With r²SCAN+rVV10 shifted to the HSE06 gap, we obtain for rhombohedral Na₄SmTm₃Te₈ in R3̄m a zero-frequency electronic refractive index of 2.62, an optical dielectric constant of 6.87, a 589 nm refractive index of 2.95, a Δn(λ → ∞) of 0.176, an optical anisotropy Δn (589 nm) of 0.321 and a direct-transition absorption onset at α = 1 × 10⁴ cm⁻¹ of 2.84 eV.
Calculations on hexagonal Cr₃Fe₃GeAs₂ in P6̄2m with r2SCAN yield an E_f of -0.1 eV atom⁻¹.
Calculations on trigonal AgScTe₂ in P3̄m1 with r²SCAN+rVV10 yield a silver phonon band centre of 60 cm⁻¹, a scandium phonon band centre of 172 cm⁻¹ and a tellurium phonon band centre of 103 cm⁻¹.
Calculations on tetragonal LaPd₂BiAs in P4/nmm with r2SCAN yield an unscreened plasma frequency of 3.75 eV, an rms Fermi velocity ⟨v_F²⟩^(1/2) of 6.35 ×10⁵ m/s, a figure of merit ρ_0λ of 22.8 ×10⁻¹⁶ Ω m², a minimum plasma energy ħω_p of 2.56 eV, a plasma frequency along the direction where it is highest of 4.22 eV and a figure of merit ρλ along the optimal transport axis of 17.8 ×10⁻¹⁶ Ω m².
Calculations on cubic Na₃SbO₃ in I4̄3m with r2SCAN yield a zz component of the Na electric-field-gradient tensor in its principal axis system of 1.44 ×10²¹ V/m², a Na quadrupolar asymmetry parameter η_Q of 0.35, a Na quadrupolar coupling magnitude of 3.62 MHz, a highest pure quadrupole resonance frequency of sodium of 1.85 MHz, a zz component of the Sb electric-field-gradient tensor in its principal axis system of -28.2 ×10²¹ V/m² and a Sb quadrupolar asymmetry parameter η_Q of 0.00.
With r²SCAN and r²SCAN+rVV10, we obtain for monoclinic BaAg₂SiSe₂S₂ in C2 (remark: signs depend on the cell's orientation) an electronic part of the linear electro-optic coefficient r32 of -0.57 pm/V, an electronic part of the linear electro-optic coefficient r43 of -0.54 pm/V, an electronic part of the linear electro-optic coefficient r12 of 0.96 pm/V, an electronic part of the linear electro-optic coefficient r61 of 0.83 pm/V, an electronic part of the linear electro-optic coefficient r22 of 0.97 pm/V and an electronic part of the linear electro-optic coefficient r63 of 0.12 pm/V.
Calculations on HfTi3N4 in Pm-3m with r2SCAN yield a density of states at the Fermi level with spin-orbit coupling of 0.41 per eV per atom and a cohesive energy with SOC of 6.79 eV atom⁻¹.
With r²SCAN+rVV10, we obtain for K3Sc3PaS8 in R-3m a hole effective mass m_h* in the (001) plane of 14 m_0.
Calculations on monoclinic RbLu(SO₄)₂ in P2/c (evaluated at temperature T = 300 K) with r2SCAN yield a size of cubic forces relative to harmonic forces in per cent for classical thermal motion of 12.
Calculations on the (101̄1) rhombohedral Bi₂AsSe surface in R3̄m with r²SCAN+rVV10 yield a vacuum work function of 4.3 eV.
Calculations on tetragonal CS₂ (carbon disulfide) in P4₂/mnm with HSE06+D3 (remark: doubtful) yield a hole effective mass m_h* harmonically averaged over directions of 1.119 m_0.
Calculations on monoclinic Li₂Ca₃NpO₆ in C2/m with r²SCAN shifted to the HSE06 gap yield a direct-transition absorption onset at α = 1 × 10⁴ cm⁻¹ of 3.90 eV, a theoretical optical absorption onset relative to E_g of 0.16 eV, an absorption coefficient at 589 nm from direct transitions of 0.00 per μm and a theoretical maximum power conversion efficiency of a 0.5 μm thick solar cell from direct absorption of 0.2 %.
Calculations on monoclinic SrMn(SeO₃)₂ in P2₁/c with r²SCAN+U yield a single-crystal elastic constant C46 of 3.6 GPa.
With HSE06, we obtain for tetragonal VPd₂Au in P4/mmm (+0.75% axial strain in the [100] direction) a lowest zone-center optical phonon frequency (negative if imaginary) of 74.39 cm⁻¹.
Calculations on BaSr5O2S4 in Cm with PBEsol yield a B_0 of 56 GPa.
With r2SCAN, we obtain for orthorhombic NiMnPdS₄ in Imma a modulus of rigidity of 32.1 GPa, an E of 86.9 GPa, a transverse contraction ratio of 0.35, a density of 4.96 g/cm³, a bulk modulus B of 98.0 GPa and a universal anisotropic index of 0.07.